WMoS4 (Pmmn), sheet, 1 layer
functional: CHGNet 0.3.0+D3(BJ) (machine-learned potential)
energy of cleavage: 0.48 J/m²

1T-TiSe2 (P-3m1), sheet, 2 layers
functional: PBE+D3(BJ)
energy of cleavage: 0.60 J/m²